At the WC level, hexagonal Sn3Zn2Ba [P6/mmm, No. 191] (remark: doubtful: it includes the strain energy of another functional's geometry) shows a ΔEf of -0.26 eV/atom.

According to PET-MAD-S 1.6 (machine-learned potential), rhombohedral Sn2Mo3V3 [R32, No. 155] (1 + 1 superlattice) has a ΔEf of -0.09 eV/atom.

According to r2SCAN meta-GGA, AgIn [Pmmn] has a ΔEf of 0.00 eV/atom.

According to DFT (PBEsol), Ag6Al [C2/m] has a ΔEf of -0.06 eV/atom.

According to r2SCAN meta-GGA, monoclinic SbGa3N3As [Cm, No. 8] has a ΔEf of 0.05 eV/atom.

At the PET-OMat-S (machine-learned potential) level, tetragonal PtFe4 [I4/m, No. 87] shows a ΔEf of -0.08 eV/atom.

At the r2SCAN meta-GGA level, tetragonal ZrGeAs [P4/nmm, No. 129] shows a ΔEf of -0.81 eV/atom.

According to r2SCAN meta-GGA, Eu2RhIrSn4 [Amm2] has a ΔEf of -0.69 eV/atom.